Computed values

Crystal; Space group; Case; Functional; Result
tetragonal Pd3Ni3GeSi5; P4mm, tetragonal; -1.2% uniaxial strain along [110]; PBEsol; "density of states within about 0.4 eV of the Fermi level 0.298 states/eV per atom; energy relative to the unstrained cell 1.536 meV/atom; uniaxial stress, positive in tension -3.082 GPa"
Sc2Zr; C2/m; (20-1) surface, slab: large; RPBE; adsorption energy of H by RPBE -0.973 eV